Simulation summary

ScC₂O₃ (C2/m, No. 12)
functional: r2SCAN+rVV10
cell volume V (24 atoms): 281.5 Å³

MoNi3 (R-3m)
functional: EAM (force field)
unit cell volume (hexagonal axes): 149.0 Å³
number of formula units Z: 3
volume per atom: 12.42 Å³